Simulation summary

formula	space group	theory	unit-cell volume [Å³]	number of formula units Z	volume per atom [Å³]
Ti4CuAlN2	P-6m2	r2SCAN	101.7	1	12.72